Simulation summary

Calculations on Sn5ZnS3Se3 [R3, No. 146] with HSE06 yield a calculated band gap of 0.40 eV.

With HSE06, we obtain for AlInGaBAs4 [Pm, No. 6] a density of 5.026 g/cm³, a mean distance to the nearest neighbour of 2.301 Å, a lattice constant a of 5.657 Å, a lattice constant b of 3.892 Å, a lattice constant c of 7.833 Å and a β of the conventional cell of 90.05 °.

With PBEsol, we obtain for ordered Ca0.25Sr0.75S [P4/mmm, No. 123] (+3% equibiaxial strain in (100), other strain components zero) an energy relative to the unstrained cell of 17.65 meV/atom and a mean in-plane stress, positive in tension of 3.441 GPa.

With TPSS, we obtain for InNbPt2 [P4/mmm, No. 123] (remark: doubtful) a mean Fermi velocity of 4.241 10⁵ m/s.

With PBEsol + spin-orbit coupling, we obtain for LaPdSb2 [P4/nmm] an electron phonon coupling lambda of 1.49, a three lowest branches share of lambda of 66 %, a superconducting temperature of 6.0 K, a superconducting temperature anisotropic of 6.3 K, a superconducting temperature by McMillan's formula of 5.9 K and a superconducting temperature by Allen and Dynes formula of 6.6 K.

With r2SCAN, we obtain for LuTiSi [P4/nmm, No. 129] an absorption of a small sphere in water (400 to 700 nm) of 13 μm²/μm³ and an absorption of a small sphere in water (700 to 1350 nm) of 5.7 μm²/μm³.

With r2SCAN+U, we obtain for Cs3CrF6 [C2/m, No. 12] a nearest neighbours (Cr–F) of 1.92 Å and a nearest neighbours (Cs–F) of 2.84 Å.

Calculations on bassanite (Ca2(SO4)2·H2O) [C2, No. 5] with r2SCAN yield an energy above hull of 9 meV/atom, a cohesive energy of 4.80 eV/atom and a density of 2.75 g/cm³. When it is measured, the density is 2.71 g/cm³ (bassanite, from X-ray cell).

Calculations on Pt2NiSn [P4/mmm, No. 123] with r2SCAN yield a field gradient Vzz (Ni) of -2.10 ×10²¹ V/m², a field gradient's asymmetry (Ni) of 0.00, a quadrupole coupling size (Ni) of 8.24 MHz, a highest NQR line (Ni) of 4.12 MHz, a field gradient Vzz (Sn) of -2.12 ×10²¹ V/m² and a field gradient's asymmetry (Sn) of 0.00.

Calculations on a WSnS3Se(110) slab [Imm2, No. 44] (thickness t = 15.3 Å) with HSE06 (remark: doubtful: it includes the strain energy of another functional's geometry) yield a surface energy of 0.23 J/m2.

Calculations on a Sc3CoIn(10-10) slab [P63/mmc, No. 194] (thickness t = 17.7 Å) with PET-OMat-S (machine-learned potential) yield a surface energy of 0.80 J/m2.

With HSE06, we obtain for Ru2ZnAl3 [P4/mmm, No. 123] a density of states within about 0.2 eV of the Fermi level of 0.196 states/eV per atom.

With HSE06, we obtain for C at an interstitial site paired with B at a substitutional site in Si-I (remark: shallow levels aren't counted) a highest stable charge of 1 e and a lowest stable charge of -1 e.

Calculations on Ru/Sr site exchange in layered perovskite Sr2RuO4 [I4/mmm, No. 139] (charge: 0) with r2SCAN (remark: ends as another defect, in which an exchanged atom lies far from the site that it was given) yield an energy to exchange two nearby atoms of 5.47 eV.

With rVV10, we obtain for a 2D form of RhPoAt [C2/m, No. 12] (1L) a formation energy of -0.10 eV/atom.

With HSE06 + spin-orbit coupling, we obtain for CB electrons in Cu2B2Se3S [C2, No. 5] a highest power factor over relaxation time (300 K) of 7.2 ×10¹⁰ W/(m K² s), a highest power factor over relaxation time (600 K) of 24 ×10¹⁰ W/(m K² s) and a highest power factor over relaxation time (900 K) of 45 ×10¹⁰ W/(m K² s).